| Crystal | Space group | Method | Result |
|---|---|---|---|
| VFe4Al3 | P4/mmm | DFT-r2SCAN | ρλ product along the least favorable axis 63.3 ×10⁻¹⁶ Ω m² |
| tetragonal CrV2Ti | P4/mmm | DFT-r2SCAN | ρλ product along the least favorable axis 9.83 ×10⁻¹⁶ Ω m²; transport spin polarisation 32 % |
| tetragonal Rh6MnSc | P4/mmm | DFT-r2SCAN | ρλ product along the least favorable axis 12.1 ×10⁻¹⁶ Ω m² |
| Ta11Al4 | P2/m | DFT-r2SCAN | ρλ product along the least favorable axis 30.7 ×10⁻¹⁶ Ω m² |